Computed values

* orthorhombic ScMn6GaPb5 [Pmm2]: r2SCAN meta-GGA net magnetic moment 0.64 μB per formula unit
* La2MgZn2 [Cmmm]: r2SCAN meta-GGA net magnetic moment 1.10 μB per formula unit
* orthorhombic Ca3Zr2O7 [Cmc21]: r2SCAN meta-GGA net magnetic moment 0.00 μB per formula unit
* MgTiCl6 [R-3]: r2SCAN+rVV10 net magnetic moment 0.00 μB per formula unit